TaMnIr2 intermetallic [I-4m2, #119]
functional: r2SCAN+rVV10
remark: not the ground state
total spin moment: 3.34 μB/formula unit

potassium gallium molybdenum oxide (KGaMo2O8) [P-3m1, #164]
functional: r2SCAN meta-GGA
total spin moment: 0.00 μB/formula unit